DFT results

crystal; space group; case; theory; remark; result
F-43m ZnTe(110) on Pm-3m CsBr(110); -; -; r²SCAN+rVV10 with HSE06 band edges; -; "ΔE_v (ZnTe relative to CsBr) 0.895 eV; ΔE_c (ZnTe relative to CsBr) -2.64 eV"
Al₃Cu₂NiTi₂Hf; Amm2; -; r2SCAN; -; (ρλ)_max (worst transport axis) 49.9 ×10⁻¹⁶ Ω m²
SiO₂ covered by Mn₃Mg; -; -; r²SCAN with HSE06 band edges; "a learned potential made the glass; doubtful"; p-type SBH 5.764 eV
infinite-layer CuSrO₂; P4/mmm; at 600 K; r2SCAN; -; "a-axis lattice thermal conductivity 5.5 W/m-K; κ_ph ∥ b 5.5 W/m-K; lattice thermal conductivity along the c axis 2.9 W/m-K"